Computed values

| Compound | Symmetry | Functional | Result |
|---|---|---|---|
| monoclinic CsLa(NH2)4 | Cc | r2SCAN shifted to the HSE06 gap | n(589 nm) at 43° from the a axis 1.68; 589 nm refractive index for polarization 20° off the c-axis 1.70; index of refraction for b-polarized light (589 nm) 1.72 |
| triclinic C22H34Al2N2 | P-1 | r2SCAN+rVV10 shifted to the HSE06 gap | n(589 nm) at 8° from the a axis 1.56; index of refraction for b-polarized light (589 nm) 1.76; RI at 589 nm (close to the ab-plane normal) 1.93 |
| triclinic yttrium magnesium vanadium oxide (Y4MgV3O12) | P-1 | r2SCAN+U shifted to the HSE06 gap | n(589 nm) at 43° from the a axis 2.18; 589 nm refractive index along an indicatrix axis inclined at 45° to b 2.42; RI at 589 nm (close to the ab-plane normal) 2.88 |
| rhombohedral thallium plutonium sulfide (TlPuS2) | R-3m | r2SCAN+rVV10 shifted to the HSE06 gap | ordinary refractive index at 589 nm 2.81; nc(589 nm) 2.55 |
| tetragonal nickel iron protactinium oxide (NiFePa2O8) | I-4 | r2SCAN+U shifted to the HSE06 gap | ordinary refractive index at 589 nm 2.58; nc(589 nm) 2.50 |
| monoclinic cesium praseodymium zirconium selenide (Cs2Pr2ZrSe6) | C2/m | r2SCAN+rVV10 shifted to the HSE06 gap | refractive index along c* at a wavelength of 589 nm 2.40; a-axis refractive index at 589 nm 2.70; index of refraction for b-polarized light (589 nm) 2.72 |
| tetragonal rubidium calcium indium chloride (RbCaInCl4) | I4mm | r2SCAN+rVV10 shifted to the HSE06 gap | ordinary refractive index at 589 nm 1.79; nc(589 nm) 1.82 |
| monoclinic sodium calcium iridium chloride (Na2CaIrCl8) | P2/m | r2SCAN+rVV10 shifted to the HSE06 gap | n(589 nm) at 21° from the a axis 1.11; 589 nm refractive index for polarization 22° off the c-axis 1.39; index of refraction for b-polarized light (589 nm) 2.00 |
| hexagonal LuFeO3 | P63cm | r2SCAN+U shifted to the HSE06 gap | ordinary refractive index at 589 nm 2.17; nc(589 nm) 2.23 |
| orthorhombic cesium lithium plutonium selenide (CsLiPuSe3) | Cmcm | r2SCAN+rVV10 shifted to the HSE06 gap | a-axis refractive index at 589 nm 2.68; index of refraction for b-polarized light (589 nm) 2.37; nc(589 nm) 2.41 |
| triclinic LiMgInMo3O12 | P-1 | r2SCAN shifted to the HSE06 gap | 589 nm refractive index for polarization 44° off the c-axis 1.94; n(589 nm) at 29° from the a axis 1.94; 589 nm refractive index along an indicatrix axis inclined at 29° to b 1.97 |
| monoclinic C18H17ClFNOS | P21 | r2SCAN+rVV10 shifted to the HSE06 gap | index of refraction for b-polarized light (589 nm) 1.75; 589 nm refractive index for polarization 33° off the c-axis 1.76; n(589 nm) at 54° from the a axis 1.86 |
| Na2TcF6 | P-3m1 | r2SCAN shifted to the HSE06 gap | ordinary refractive index at 589 nm 1.56; nc(589 nm) 1.52 |
| triclinic C10H10N4O2S2 | P-1 | r2SCAN+rVV10 shifted to the HSE06 gap | n(589 nm) at 19° from the a axis 1.72; 589 nm refractive index for polarization 49° off the c-axis 1.84; 589 nm refractive index along an indicatrix axis inclined at 26° to b 1.93 |
| DyMoO4Br | P-1 | r2SCAN shifted to the HSE06 gap | 589 nm refractive index along an indicatrix axis inclined at 9° to b 2.00; n(589 nm) at 14° from the a axis 2.10; RI at 589 nm (close to the ab-plane normal) 2.14 |
| Mg(BF4)2 | C2/c | r2SCAN+rVV10 shifted to the HSE06 gap | refractive index at 589 nm for light polarized almost perpendicular to the bc plane 1.33; 589 nm refractive index for polarization 5° off the c-axis 1.34; index of refraction for b-polarized light (589 nm) 1.34 |
| CsGdHgSe3 | Cmcm | r2SCAN+rVV10 shifted to the HSE06 gap | a-axis refractive index at 589 nm 2.68; index of refraction for b-polarized light (589 nm) 2.50; nc(589 nm) 2.79 |
| orthorhombic neodymium chromium oxide (NdCrO3) | Pnma | r2SCAN+U shifted to the HSE06 gap | a-axis refractive index at 589 nm 2.19; index of refraction for b-polarized light (589 nm) 2.17; nc(589 nm) 2.20 |
| monoclinic lanthanum gold sulfide (La2AuS4) | P21/c | r2SCAN shifted to the HSE06 gap | n(589 nm) at 40° from the a axis 2.93; 589 nm refractive index for polarization 27° off the c-axis 2.96; index of refraction for b-polarized light (589 nm) 2.97 |
| rhombohedral KSb(PO4)2 | R-3 | r2SCAN shifted to the HSE06 gap | ordinary refractive index at 589 nm 1.62; nc(589 nm) 1.67 |
| Zn2CrWO6 | P21/c | r2SCAN+U shifted to the HSE06 gap | RI at 589 nm (close to the ab-plane normal) 2.42; n(589 nm) at 8° from the a axis 2.73; index of refraction for b-polarized light (589 nm) 2.75 |
| monoclinic NH4GaBP2O8(OH) | P21/c | r2SCAN shifted to the HSE06 gap | index of refraction for b-polarized light (589 nm) 1.58; n(589 nm) at 27° from the a axis 1.58; 589 nm refractive index for polarization 13° off the c-axis 1.59 |
| orthorhombic actinium cobalt oxide (Ac3CoO6) | Cmc21 | r2SCAN+U shifted to the HSE06 gap | a-axis refractive index at 589 nm 1.98; index of refraction for b-polarized light (589 nm) 2.02; nc(589 nm) 2.05 |
| triclinic C17H18FeO | P1 | r2SCAN+rVV10 shifted to the HSE06 gap | 589 nm refractive index for polarization 38° off the c-axis 1.73; n(589 nm) at 31° from the a axis 1.82; 589 nm refractive index along an indicatrix axis inclined at 43° to b 1.83 |
| orthorhombic C4H5N2SCl | Cmcm | r2SCAN+rVV10 shifted to the HSE06 gap | a-axis refractive index at 589 nm 1.91; index of refraction for b-polarized light (589 nm) 2.17; nc(589 nm) 1.58 |
| SrCo2(PO4)2·2H2O | C2/m | r2SCAN+U shifted to the HSE06 gap | index of refraction for b-polarized light (589 nm) 1.69; n(589 nm) at 24° from the a axis 1.70; 589 nm refractive index for polarization 49° off the c-axis 1.73 |
| monoclinic sodium lithium uranium telluride (Na3LiU2Te6) | C2/m | r2SCAN+rVV10 shifted to the HSE06 gap | a-axis refractive index at 589 nm 0.12; index of refraction for b-polarized light (589 nm) 2.42; refractive index along c* at a wavelength of 589 nm 2.69 |
| trigonal calcium indium uranium chloride (CaInUCl6) | P-31c | r2SCAN+U shifted to the HSE06 gap | ordinary refractive index at 589 nm 1.84; nc(589 nm) 1.82 |
| KCr(C2O4)2·2H2O | C2/m | r2SCAN+U shifted to the HSE06 gap | n(589 nm) at 23° from the a axis 1.44; index of refraction for b-polarized light (589 nm) 1.58; 589 nm refractive index for polarization 22° off the c-axis 1.78 |
| monoclinic C2H8N6NiS2 | P21/c | r2SCAN+rVV10 shifted to the HSE06 gap | index of refraction for b-polarized light (589 nm) 1.77; 589 nm refractive index for polarization 27° off the c-axis 1.97; n(589 nm) at 34° from the a axis 2.06 |
| triclinic IrP2O7 | P-1 | r2SCAN shifted to the HSE06 gap | 589 nm refractive index along an indicatrix axis inclined at 49° to b 0.84; 589 nm refractive index for polarization 34° off the c-axis 1.39; n(589 nm) at 19° from the a axis 2.37 |
| BiAuS2 | Pm | r2SCAN+rVV10 shifted to the HSE06 gap | n(589 nm) at 37° from the a axis 3.79; index of refraction for b-polarized light (589 nm) 4.15; 589 nm refractive index for polarization 49° off the c-axis 4.34 |